DFT results

Sc3Ag4Al4 (space group Immm)
functional: r2SCAN
spectral reflectance R(λ) at 450 nm: 42 %
spectral reflectance R(λ) at 550 nm: 48 %
spectral reflectance R(λ) at 633 nm: 55 %
spectral reflectance R(λ) at 650 nm: 55 %

CdY2Ag (space group P4/mmm), +2.4% biaxial strain in the (001) plane
functional: MACE-MPA-0 (machine-learned potential)
remark: without LO-TO splitting
highest-frequency Γ mode without LO–TO splitting: 122 cm^-1

(11̄1) ordered TiGe₀.₁₂₅Si₀.₈₇₅ surface (space group P1̄), GeSi₃ termination above 4 Ti
functional: r2SCAN
isotropic part of the surface stress tensor (positive for tension): 2.2 N/m

Be₂Cd₃Se₄Te (space group Imm2)
functional: MACE-MPA-0 (machine-learned potential)
remark: without LO-TO splitting
highest-frequency Γ mode without LO–TO splitting: 484 cm^-1

Rb2PbZn2S4 (space group C2/m)
functional: r²SCAN+rVV10 shifted to the HSE06 gap
refractive index (589 nm, 31° from c): 2.38
refractive index at 589 nm for light polarized along b: 2.45
refractive index at 589 nm in a direction 11° from the a axis: 2.50

Sr2CuNpO6 (space group C2/m)
functional: HSE06
theoretical energy gap: 3.0 eV

SrNb0.25Ge0.75O3 (space group Pm-3m), random alloy
functional: HSE06
theoretical energy gap: 1.3 eV

Ba₄SnP₄ (space group P4₂/nmc), for T = 600 K
functional: r²SCAN+rVV10
κ_ph ∥ a: 0.90 W/mK
lattice thermal conductivity κ_l in the b direction: 0.90 W/mK
lattice thermal conductivity along the c axis: 0.85 W/mK